DFT results

r2SCAN+rVV10 run on La4GeBiTe2 in P2/m finished: E_hull = 15 meV per atom, atomisation energy per atom = 5.12 eV/atom, total DOS at the Fermi energy = 0.30 per eV per atom, band value of the electronic specific heat coefficient = 5.68 mJ/(mol K²), density ρ = 6.71 g/cm^3, ΔHf (incl. SOC) = -1.549 eV/atom
PBEsol+DMFT run on Ru2YGeAs in I4mm finished: linear specific heat coefficient γ = 4.510 mJ/(mol K²)
PBEsol+DMFT run on Co2Pt2Cu in Imm2 finished: linear specific heat coefficient γ = 83.10 mJ/(mol K²)
r2SCAN run on intermetallic Y3Co2Sn7 in Cmmm finished: E_hull = 66 meV per atom, atomisation energy per atom = 4.13 eV/atom, total DOS at the Fermi energy = 0.54 per eV per atom, band value of the electronic specific heat coefficient = 15.2 mJ/(mol K²), density ρ = 7.33 g/cm^3, ΔHf (incl. SOC) = -0.415 eV/atom